First-principles data

- AcSI in Pnma: r²SCAN magnetic moment per formula unit 0.00 μB
- Ho₂Ni₂Al in Immm: r²SCAN (remark: 4f moments left out) magnetic moment per formula unit 0.00 μB